Calculated properties

| formula | symmetry | case | functional | remark | result |
|---|---|---|---|---|---|
| PbSe(110)/rhombohedral GeTe(11$\bar{2}$0) interface | - | - | r2SCAN+rVV10 | - | ideal work of separation (W$_{sep}$) 0.940 J/m²; shortest distance across the interface 2.63 Å |
| TlSbF$_4$ | C2 | +2% biaxial strain in the (001) plane | MACE-MPA-0 (machine-learned potential) | - | lowest optical phonon frequency at Γ (imaginary shown as negative) 33.83 cm⁻¹ |
| BaSrAg2Bi2 | P-3m1 | - | r2SCAN+rVV10 | - | V$_{zz}$ at the Ba nucleus 0.29 ×10²¹ V/m²; Ba-site field-gradient asymmetry parameter 0.00; size of the Ba NMR quadrupolar coupling C$_Q$ 1.68 MHz; highest-frequency Ba NQR line 0.838 MHz; V$_{zz}$ at the Sr nucleus 0.43 ×10²¹ V/m²; Sr-site field-gradient asymmetry parameter 0.00 |
| Li$_2$PdF$_5$ | Cmcm | - | r2SCAN | - | energy above hull (E$_{hull}$) 47 meV atom⁻¹; cohesive energy 3.76 eV per atom; crystallographic density D$_x$ 3.57 g/cc |
| YSc$_2$GaN$_4$ | Cm | - | r2SCAN | - | aggregate shear-wave velocity V$_S$ 4.323 km/s; θ$_D$ from the mean sound velocity 626.4 K |
| Sr3ScHf2As6 | C2/m | - | r2SCAN+rVV10 | - | CIELAB lightness L* 69; CIELAB red-green coordinate a* -4; CIE b* 11; chroma C* 11 |
| lithium hexafluorozirconate | C2/c | - | r2SCAN | - | V$_{zz}$ at the Li nucleus -0.034 ×10²¹ V/m²; Li-site field-gradient asymmetry parameter 0.97; size of the Li NMR quadrupolar coupling C$_Q$ 0.033 MHz; highest-frequency Li NQR line 0.019 MHz; V$_{zz}$ at the Zr nucleus -9.14 ×10²¹ V/m²; Zr-site field-gradient asymmetry parameter 0.43 |
| TbMgInCl$_6$ | P$\bar{3}$1c | - | r2SCAN+rVV10 | 4f levels left out | energy above hull (E$_{hull}$) 42 meV atom⁻¹; crystallographic density D$_x$ 3.24 g/cc |
| C$_9$H$_{12}$N$_8$ | P$\bar{1}$ | - | r2SCAN+rVV10 shifted to the HSE06 gap | - | n(0) 1.79; high-frequency dielectric constant ε$_∞$ 3.19; refractive index at 589 nm 1.83; long-wavelength Δn 0.416; birefringence at 589 nm 0.461; constringence 23 |
| Bi2ZnZrO6 | R3 | - | r2SCAN+rVV10 | - | heat of formation -2.08 eV per atom |
| Sr$_8$Sb$_5$I | I$\bar{4}$ | - | r2SCAN+rVV10 | - | conduction-band effective mass 1.30 m_e |
| HfTi$_3$C$_2$S$_2$ | P3m1 | - | r2SCAN | - | mean energy of the filled sulfur 3p states measured from the Fermi level -5.22 eV |
| 2H-molybdenum disulphide | P6$_3$/mmc | Cl-on-S substitution complexed with the H interstitial | HSE06 | - | E$_b$ (energy released on pairing) for Fermi energy at the valence band edge -0.18 eV; E$_b$ (energy released on pairing) for Fermi energy at mid-gap 0.14 eV; E$_b$ (energy released on pairing) for Fermi energy at the conduction band edge 0.55 eV; E$_b$ (energy released on pairing) for neutral defects 0.54 eV |
| Ca$_3$VN$_3$ | Cmcm | - | HSE06 | - | calculated electronic band gap 1.88 eV |
| Zr$_3$Co$_3$Ga | Cmcm | - | r2SCAN | - | Im ε$_{inter}$ at ħω = 0.5 eV 69; Im ε$_{inter}$ at ħω = 0.75 eV 59; Im ε$_{inter}$ at ħω = 1 eV 46; Im ε$_{inter}$ at ħω = 1.25 eV 34; Im ε$_{inter}$ at ħω = 1.5 eV 31; Im ε$_{inter}$ at ħω = 2 eV 26 |
| Ru$_3$AlSi$_2$ | P4/mmm | - | r2SCAN | - | CIELAB lightness L* 65; CIELAB red-green coordinate a* -4; CIE b* -7; chroma C* 8 |